Crystal	Space group	Method	Result
VRhGe	F-43m	CAM-B3LYP	unit-cell volume 189.3 Å³; number of atoms in the cell 12
CsCl-type MgPd	Pm-3m	AM05	unit-cell volume (Z = 1) 31.43 Å³
Co2NNi	C2221, #20	DFT-r2SCAN	unit-cell volume (Z = 4) 154.7 Å³
CILu	C2/m, #12	r2SCAN+rVV10	unit-cell volume 275.5 Å³; number of atoms in the cell 12